First-principles data

NaAuSnTe2 in P2/c was studied in r2SCAN+rVV10, where its reflectance at 450 nm equals 44 %, its reflectance at 550 nm equals 40 %, its reflectance at 633 nm equals 39 % and its reflectance at 650 nm equals 38 %.
AgAu5 in P-62m was studied in DFT-r2SCAN, where its reflectance at 450 nm equals 50 %, its reflectance at 550 nm equals 57 %, its reflectance at 633 nm equals 87 % and its reflectance at 650 nm equals 89 %.
MgTiNiRh in F-43m was studied in DFT-r2SCAN, where its reflectance at 450 nm equals 51 %, its reflectance at 550 nm equals 49 %, its reflectance at 633 nm equals 48 % and its reflectance at 650 nm equals 48 %.
Within DFT-r2SCAN, LaRu2SiAs in I4mm is found to have a reflectance at 450 nm of 42 %, a reflectance at 550 nm of 45 %, a reflectance at 633 nm of 42 % and a reflectance at 650 nm of 42 %.
Ca3Ag2InAl6 in R-3m was studied in DFT-r2SCAN, where its reflectance at 450 nm equals 61 %, its reflectance at 550 nm equals 61 %, its reflectance at 633 nm equals 59 % and its reflectance at 650 nm equals 59 %.
Within DFT-r2SCAN, Mg3Pd2Au3 in Pmmm is found to have a reflectance at 450 nm of 54 %, a reflectance at 550 nm of 63 %, a reflectance at 633 nm of 66 % and a reflectance at 650 nm of 68 %.
Ti4Ru3Al in Pmmm was studied in DFT-r2SCAN, where its reflectance at 450 nm equals 57 %, its reflectance at 550 nm equals 57 %, its reflectance at 633 nm equals 57 % and its reflectance at 650 nm equals 57 %.
Within DFT-r2SCAN, Mg3Rh2Zn4 in C2/m is found to have a reflectance at 450 nm of 51 %, a reflectance at 550 nm of 50 %, a reflectance at 633 nm of 54 % and a reflectance at 650 nm of 54 %.
Within r2SCAN+rVV10, Bi2SbTe3 in P-3m1 is found to have a reflectance at 450 nm of 75 %, a reflectance at 550 nm of 71 %, a reflectance at 633 nm of 67 % and a reflectance at 650 nm of 65 %.
Y8Ge3SbTe4 in R-3m was studied in r2SCAN+rVV10, where its reflectance at 450 nm equals 33 %, its reflectance at 550 nm equals 37 %, its reflectance at 633 nm equals 39 % and its reflectance at 650 nm equals 39 %.
Within r2SCAN+rVV10, La4Y3ScSe8 in R-3m is found to have a reflectance at 450 nm of 14 %, a reflectance at 550 nm of 33 %, a reflectance at 633 nm of 52 % and a reflectance at 650 nm of 56 %.
Within DFT-r2SCAN, BaMg6In4 in P-6m2 is found to have a reflectance at 450 nm of 72 %, a reflectance at 550 nm of 70 %, a reflectance at 633 nm of 71 % and a reflectance at 650 nm of 70 %.
InGaSn3 in P2_1/m was studied in DFT-r2SCAN, where its reflectance at 450 nm equals 79 %, its reflectance at 550 nm equals 80 %, its reflectance at 633 nm equals 80 % and its reflectance at 650 nm equals 80 %.
TiRhZn2 in F-43m was studied in DFT-r2SCAN, where its reflectance at 450 nm equals 57 %, its reflectance at 550 nm equals 50 %, its reflectance at 633 nm equals 58 % and its reflectance at 650 nm equals 58 %.
Within DFT-r2SCAN, PdPtCuGa in F-43m is found to have a reflectance at 450 nm of 46 %, a reflectance at 550 nm of 55 %, a reflectance at 633 nm of 59 % and a reflectance at 650 nm of 60 %.